{"formula": "V2BC", "sg": "Cmcm", "xc": "DFT-r2SCAN", "magnetic moment per formula unit [μB]": 0.00}